Formula, Space group, Functional, Result, observed
Cl3GaMg, R-3, r2SCAN+rVV10, density 2.61 g/cm³; energy above competing phases 99 meV/atom; cohesive energy 3.37 eV/atom, -
Li3NiSi2Y, P4/nmm, DFT-PBE, density 3.11 g/cm³; cohesive energy 3.75 eV/atom; states at Fermi level 0.46 per eV per atom, -
1T-tin diselenide, P-3m1, r2SCAN+rVV10, density 5.82 g/cm³; energy above competing phases -67 meV/atom; cohesive energy 3.40 eV/atom, "density = 6.01 g/cm³ (trigonal), cohesive energy = 3.03 eV per atom (heats of formation)"
GeH3Th2, P-3m1, DFT (r2SCAN), density 9.30 g/cm³; cohesive energy 4.42 eV/atom; states at Fermi level 0.437 per eV per atom, -
BiHgK, P6_3/mmc, DFT (r2SCAN), density 6.70 g/cm³; cohesive energy 1.58 eV/atom; states at Fermi level 0.07 per eV per atom, -
F4MgNa2, Fd-3m, DFT (r2SCAN), density 2.70 g/cm³; energy above competing phases 85 meV/atom; cohesive energy 4.32 eV/atom, -
Co2Li, Fd-3m, DFT-PBE, density 5.48 g/cm³; energy above competing phases 167 meV/atom; cohesive energy 3.72 eV/atom; states at Fermi level 0.83 per eV per atom, -
Br2Ra2Se, Pnma, r2SCAN+rVV10, density 6.03 g/cm³; cohesive energy 4.15 eV/atom, -